Computed values

According to HSE06, B on Si's site next to P on C's site in 4H-SiC [P63mc] (remark: B_Si–P_C(+1) can rearrange into a lower defect; B_Si–P_C(0) can rearrange into a lower defect; at or just beyond a band edge in HSE06) has an ε(1+/0) − Ev of -0.04 eV and an Ec − ε(1+/0) of 3.18 eV.

According to r2SCAN+rVV10, C₁₀H₁₆Br₆In₂P₂ [Pm] has a shear modulus μ of 4.0 GPa, an E-modulus of 10.5 GPa, a Poisson ratio of 0.31, a density ρ of 2.60 g/cm³, a B of 9.2 GPa and an A^U of 1.1.

At the r2SCAN level, Zr2Ag [I4/mmm] shows a spectral width of the hyperbolic regime of 0.00 eV and a mean imaginary part of the interband dielectric function from 800 to 2500 nm of 34.

According to r2SCAN+rVV10, CrAs [P63/mmc] has an enthalpy of formation of -0.4 eV per atom.